Task: estimate the sX-LDA result for CsAlS2 (cesium aluminum sulfide) [#15] (+2.4% uniaxial deformation along [010], cell otherwise fixed).
Answer: calculated electronic band gap 3.74 eV

Q: What does r²SCAN give for Ni3Pt intermetallic [#12]?
A: The DOS at the Fermi level (SOC included) is 0.78 per eV per atom and the cohesive energy E_c including the spin-orbit interaction is 4.77 eV atom⁻¹.

Task: estimate the r²SCAN + SOC result for Na2TlSn2Cl7 (sodium thallium tin chloride) [#44].
Answer: valence-band spin splitting 10 meV, valence-band spin-splitting coefficient α 0.44 eV Å and conduction-band spin splitting Δ_c 82 meV

Q: What does r²SCAN give for LiNd2OsO6 (lithium neodymium osmium oxide) [#14] (at a temperature of 300 K)?
A: The frequency ω at which the normalized cumulative κ_L reaches 50% is 52 cm^-1 and the frequency ω at which the normalized cumulative κ_L reaches 90% is 125 cm^-1.